First-principles data

Crystal  Symmetry  System  Functional  Frequency below which heat is carried (50%) [cm-1]  Frequency below which heat is carried (90%) [cm-1]
full-Heusler Ru2ZrSn  -  temperature: 600 K  r2SCAN  124  193
Mg3VO4  Cmmm  temperature: 300 K  r2SCAN+U  142  332
CrTeS  F-43m  temperature: 600 K  r2SCAN  27  80
Cu2InGaTe4  I-42m  at 300 K  r2SCAN+rVV10  32  73